We ran the study of adsorption in BEEF-vdW (on RPBE's structures) on the (101) surface of Ta2OsB2 in P4/mnc and found that its BEEF-vdW ensemble spread in ΔE<sub>ads</sub>(CO) is 0.20 eV.